Calculated properties

r²SCAN+rVV10 gives F-43m AlP(110) on Pbca HfO2(010) a work of interfacial separation of 2.10 J m⁻², a shortest interfacial contact distance of 1.78 Å and an interface dipole barrier of 0.78 eV.

HSE06 predicts that Zn₂PbO₃ in Immm, orthorhombic (under an applied pressure of 2.5 GPa) has a maximum distance from Zn to its first-shell neighbors of 2.123 Å and a ΔV/V0 of -1.772 %.

r²SCAN+rVV10 gives CdSrCs₂Sb₂ in Pmc2₁, orthorhombic a 5p-projected electron count per Cs site in the occupied bands of 5.9, a Cs 5p-band center vs. VBM (occupied states) of -10.04 eV, a 4d-projected electron count per Cd site in the occupied bands of 10, a Cd 4d-band center vs. VBM (occupied states) of -8.69 eV, a 5s-projected electron count per Sb site in the occupied bands of 1.8 and a Sb 5s-band center vs. VBM (occupied states) of -8.21 eV.

r2SCAN predicts that Sr4CaO5 in I4/m has a slope of Eg versus pressure of -3.9 meV/GPa, a calculated band-gap deformation potential dE_g/d ln V of 0.38 eV, a calculated hydrostatic deformation potential of the lowest direct gap (dE/d ln V) of 1.18 eV and a modulus of hydrostatic compression of 97.0 GPa.

r²SCAN+rVV10 gives YIn2Bi in P4/mmm a ρλ figure of merit along the worst transport axis of 12.5 ×10⁻¹⁶ Ω m².

r²SCAN+rVV10 predicts that Cr (110) deposited on SrF₂ (111) (fluorite type) has a film–substrate separation of 1.69 Å.

r2SCAN predicts that GaPd₅P in P4/mmm, tetragonal has an electric field gradient (EFG) Vzz at gallium nuclei of -0.36 ×10²¹ V/m², a Ga-site field-gradient asymmetry parameter of 0.00, a modulus of the gallium nuclear quadrupole coupling e²Qq/h of 1.51 MHz, a Ga NQR frequency ν_NQR (highest line) of 0.754 MHz, an electric field gradient (EFG) Vzz at phosphorus nuclei of 0.06 ×10²¹ V/m² and a P-site field-gradient asymmetry parameter of 0.00.

HSE06 predicts that the Mgᵢ defect in ordered Mg₀.₇₅Hg₀.₂₅Se in Pmn2₁, orthorhombic (remark: further charges may be stable) has a (+2/0) charge transition level above the VBM of 1.47 eV and a (+2/0) charge transition level below the CBM of 1.10 eV.